Simulation summary

Hf3S2Se3Te in Cm, #8 by rVV10 -> conventional cell volume 463.0 Å³, number of atoms in the cell 18, volume per atom 25.72 Å³
SnGeO4 in P21/c, #14 by rigid-ion Morse (force field) -> conventional cell volume (12 atoms) 119.9 Å³
RhRu63 in Fmm2, #42 by r2SCAN meta-GGA -> conventional cell volume 3453 Å³, number of formula units Z 4
SnCo3B in Pm-3m, #221 by r2SCAN meta-GGA -> conventional cell volume 57.35 Å³, number of formula units Z 1
In3AlSb3As in Cm by HISS -> conventional cell volume 498.7 Å³, number of formula units Z 2, volume per atom 31.17 Å³
Ir2AuSn4 in R-3m by r2SCAN meta-GGA -> conventional cell volume (hexagonal axes, Z = 3) 446.2 Å³
MgLiSb in P63mc, #186 by r2SCAN meta-GGA -> conventional cell volume 146.3 Å³, number of atoms in the cell 6
Hg5S4Se in I-4m2, #119 by Stillinger-Weber (force field) -> conventional cell volume (20 atoms) 514.0 Å³